Calculated properties

Compound  Space group  Case  Functional  Remark  Result
ZnO(000-1) contacted by PdAs₂  -  -  r2SCAN with HSE06 band edges  this method failed its lab check  Ec − EF at the interface 1.18 eV; EF − Ev at the interface 1.32 eV
Fr₂ZrI₆  Fm-3m  -  r2SCAN+rVV10  -  energy above the convex hull 0.0 meV/atom; calculated density 5.42 g cm⁻³; heat of formation with spin-orbit effects included -1.440 eV atom⁻¹
LaScIn₆  P4/mmm  -  r2SCAN  -  ε′(633 nm) -17; imaginary part of the dielectric constant at a wavelength of 633 nm 26
K₂NaMoF₆  Fm-3m  -  r2SCAN+U  -  Weiss constant θ -1.3 K
Sr₄CaTa₃O₁₂  Im-3m  -  r2SCAN  -  average volume per atom 14 Å^3/atom
Pb₂(BO₃)Br  P321  beryllium on the boron site  r2SCAN with HSE06 band edges  further charges may be stable  number of unpaired electrons (q = 0) 1; number of unpaired electrons (q = -1) 0.00
ScIn3GaN5  R3m  (11-20) surface, 3.4 Å film  PBEsol  -  specific surface energy 1.2 J/m^2
Ca₂In₄S₇O  R3m  -  SevenNet-0+D3(BJ) (machine-learned potential)  -  highest Gamma-point phonon wavenumber of the calculated cell 383.2 cm⁻¹; enthalpy of mixing ΔH_mix from the Fd-3m end members CaIn₂O₄ and CaIn₂S₄ 49.16 meV/atom
Al₂SnO₅  Cmcm  CB electrons  HSE06+SOC  -  absolute Seebeck coefficient S(T = 900 K) at doping level N = 1e+18 cm⁻³ -521 uV/K; absolute Seebeck coefficient S(T = 900 K) at doping level N = 1e+19 cm⁻³ -325 uV/K; absolute Seebeck coefficient S(T = 900 K) at doping level N = 1e+20 cm⁻³ -146 uV/K
NaInZrSe₃  P2₁/m  -  PBEsol  -  lowest zone-centre optic mode frequency (negative when imaginary) 46.99 cm⁻¹
RuRh₇  Fm-3m  -  r2SCAN  metallic, and in good metals electrons carry most of the heat  carrier thermal conductivity at 300 K according to the Wiedemann–Franz law 100 W/mK; B/G 1.71; longitudinal wave speed cL 6.44 km s⁻¹; transverse sound velocity 3.69 km s⁻¹; mean sound velocity vm 4.10 km s⁻¹; characteristic Debye temperature Θ 511 K; glass limit of κ_lat 1.3 W/mK
HfZr₂NbS₈  C2/m  2D slab, thickness of 2 layers  MS1  -  density of electronic states g(E) within roughly 0.2 eV on either side of the Fermi level 0.310 states/eV per atom
C₂₈H₂₆Cu₂N₆S₄  P-1  -  r2SCAN+SOC  -  magnitude of the valence-band spin splitting 0.00 meV; k-linear spin-splitting coefficient of the valence band 0.00 eV Å; spin splitting ΔCB 0.00 meV; conduction band spin splitting parameter αc 0.00 eV Å
V₁₂Al₃Sn  Pmmm  neutral aluminum vacancy (site 1 of 2), 32-site supercell  r2SCAN+SOC  -  density of electronic states g(E) within roughly 0.4 eV on either side of the Fermi level 1.217 states/eV per atom
TbCoGa₅  P4/mmm  -  r2SCAN  -  plasma frequency 4.82 eV; rms Fermi velocity ⟨v_F²⟩^(1/2) 7.70 ×10⁵ m/s; ρ0 × λ 16.7 ×10⁻¹⁶ Ω m²; lowest free-carrier plasma energy 3.62 eV; ħω_p (max) 5.32 eV; best-axis ρλ 13.8 ×10⁻¹⁶ Ω m²
ScPd2  Pnma  -  r2SCAN  -  interband contribution to ε2 at 0.5 eV 46; interband contribution to ε2 at 0.75 eV 35; interband contribution to ε2 at 1 eV 21; interband contribution to ε2 at 1.25 eV 25; interband contribution to ε2 at 1.5 eV 23; interband contribution to ε2 at 2 eV 17
D019 Co₃Pt  -  -  r2SCAN  -  ε′(633 nm) -14; imaginary part of the dielectric constant at a wavelength of 633 nm 41
Ti₂NiPt  P4/mmm  -  r2SCAN  metallic, and in good metals electrons carry most of the heat  B/G 2.44; longitudinal wave speed cL 5.34 km s⁻¹; transverse sound velocity 2.75 km s⁻¹; mean sound velocity vm 3.08 km s⁻¹; characteristic Debye temperature Θ 377 K; glass limit of κ_lat 1.0 W/mK
FeV2S4  C2/m  -  r2SCAN  -  d ln μ/d ln V of the magnetic moment μ 0.50; inverse volume compressibility 79.6 GPa
Hf₆TaNbAl₄  C2/m  -  HSE06  -  calculated energy gap 0.0 eV
amorphous Si2N2O  -  interstitial K, mean over sites  HSE06  this method failed its lab check in oxides; a learned potential made the glass; the carrier often lies away from the defect  transition level ε(+1/0) measured from the VBM 3.59 eV; transition level ε(+1/0) measured down from the CBM 1.09 eV
Sr₂BN₂I  P2₁/m  600 K  r2SCAN  -  intragrain lattice thermal conductivity along a for a grain size of 100 nm 0.63 W/mK; lattice thermal conductivity κL of an individual 100 nm crystallite along the c axis 0.54 W/mK
Hf₃Mn₂Ir  P4/mmm  -  PET-OMat-S (machine-learned potential)  -  average volume per atom 16 Å^3/atom
RhPt₂Cu₈  C2/m  -  r2SCAN  -  interband ε2 averaged over 800–2500 nm 49